First-principles data

| Compound | Space group | Functional | Lattice vibrational entropy at 50 K [J/(mol K)] | Lattice vibrational entropy at 100 K [J/(mol K)] | Lattice vibrational entropy at 200 K [J/(mol K)] | Lattice vibrational entropy at 298 K [J/(mol K)] | Lattice vibrational entropy at 600 K [J/(mol K)] | Lattice vibrational entropy at 1000 K [J/(mol K)] |
|---|---|---|---|---|---|---|---|---|
| tetragonal NdMgSi$_{2}$ | I4$_{1}$/amd | r²SCAN | 8.4 | 32.8 | 78.8 | 112.8 | 178.8 | 228.8 |